First-principles data

YNi2InO7 [Imma] by r2SCAN+U → volume 10 Å³ per atom
LaTiPt2Zn [I-4m2, tetragonal] by r²SCAN → bulk modulus 124 GPa